[PET-OMat-S+D3(BJ) (machine-learned potential)] In4Sb4SeSTe10 (space group P1): conventional cell volume = 593.6 Å³, number of formula units Z = 1, volume per atom = 29.68 Å³
[r2SCAN meta-GGA] CaAs2 (calcium arsenide) (space group P21/m): conventional cell volume = 139.1 Å³, number of atoms in the cell = 6, volume per atom = 23.18 Å³
[r2SCAN meta-GGA] La-Ir-Pd compound La28IrPd11 (space group Cm): conventional cell volume (Z = 2) = 2458 Å³
[r2SCAN+rVV10] Mg5As3H (space group R3m): conventional cell volume (hexagonal axes) = 696.3 Å³, number of formula units Z = 3